Computed values

| crystal | space group | method | states at the Fermi level [per eV per atom] |
|---|---|---|---|
| SnZr₂ | P4/nmm, no. 129 | DFT-r2SCAN | 0.60 |
| Fe5CoIr6 | C2/m | DFT-r2SCAN | 0.56 |
| ZrSc₂P₂ | P4/mbm, no. 127 | DFT-r2SCAN | 0.60 |
| Pt₅Y₄Ca | P4/mmm, no. 123 | DFT-r2SCAN | 0.48 |
| Ga₃Pt₄CrSr₂ | P-4m2, no. 115 | DFT-r2SCAN | 0.48 |
| Zr3Ir | Cmcm | DFT-r2SCAN | 1.11 |
| AuMg₂₃Y₆ | Fm-3m, no. 225 | DFT-r2SCAN | 0.75 |
| NdSb | P4/mmm | r2SCAN+rVV10 | 0.30 |
| NiBiAgTe₃ | Pnma, no. 62 | r2SCAN+rVV10 | 0.22 |
| AlRh₅Mg₂B₂ | P4/mbm, no. 127 | DFT-r2SCAN | 0.25 |
| Zn₂AcCa | Fm-3m, no. 225 | DFT-r2SCAN | 0.63 |
| CuZr₂As₄ | P-4m2, no. 115 | DFT-r2SCAN | 0.20 |
| Mg2Cu2Ge | C2/c | DFT-r2SCAN | 0.25 |
| Ba4AsSBr2 | P2/m | r2SCAN+rVV10 | 0.30 |
| Ni₂Ti₂Zr | P4/mbm, no. 127 | DFT-r2SCAN | 0.91 |
| CoMnYP₂ | I-4m2, no. 119 | DFT-r2SCAN | 0.36 |
| CaLaNi17 | R3m | DFT-r2SCAN | 0.96 |
| Al₃AgCu₄La₂ | P-4m2, no. 115 | DFT-r2SCAN | 0.65 |
| RhPdTe | Pnma, no. 62 | DFT-r2SCAN | 0.53 |
| Co₁₂U₆Ge₄C | Im-3m, no. 229 | DFT-r2SCAN | 1.06 |
| Ru₃La₂Ge₅ | Ibam, no. 72 | DFT-r2SCAN | 0.18 |
| Co₆MoV | P-6m2, no. 187 | DFT-r2SCAN | 0.33 |
| Pt₆FeTi | P4/mmm, no. 123 | DFT-r2SCAN | 0.48 |
| Ca2PdAu | Fm-3m | DFT-r2SCAN | 0.51 |